First-principles data

Calculations on orthorhombic Ni2RhCu5 in Pbam, orthorhombic with DFT (r2SCAN) yield an energy above hull of 54 meV/atom, a cohesive energy of 4.22 eV/atom, a states at Fermi level of 0.67 per eV per atom, an unenhanced Sommerfeld coefficient of 12.72 mJ/(mol K²) and a density of 9.71 g/cm³.

With DFT (r2SCAN), we obtain for monoclinic La3Al2Ge4 in C2/m, monoclinic an energy above hull of 72 meV/atom, a cohesive energy of 4.55 eV/atom, a states at Fermi level of 0.45 per eV per atom, an unenhanced Sommerfeld coefficient of 9.54 mJ/(mol K²) and a density of 6.02 g/cm³.